formula & space group & method & result \\
\hline
YIrGa & Pnma & r²SCAN & unit cell volume 227.3 Å³; number of atoms in the cell 12 \\
KSbTe2 & P4mm & PBEsol & unit-cell volume (4 atoms) 153.7 Å³ \\
Sc7BN8 & Cmmm & PET-OMAD-S (machine-learned potential) & unit cell volume (Z = 2) 338.3 Å³; volume per atom 10.57 Å³ \\
In3BAs4 & Pmm2 & PBEsol & unit-cell volume (8 atoms) 191.0 Å³; volume per atom 23.87 Å³ \\
Ca2Pd3Sb4 & I4/mmm & r²SCAN & volume of the conventional unit cell 845.6 Å³; number of atoms in the cell 36 \\
Ca2CuIrO6 & P-1 & r2SCAN+U & conventional cell volume (20 atoms) 231.0 Å³ \\
Rh4Bi3PS4 & R3 & PBEsol & volume of the unit cell (hexagonal axes, 36 atoms) 653.6 Å³; volume per atom 18.16 Å³ \\
ZrTiN & Cmmm & PET-MAD-S 1.6 (machine-learned potential) & unit cell volume 170.5 Å³; number of atoms in the cell 12; volume per atom 14.21 Å³ \\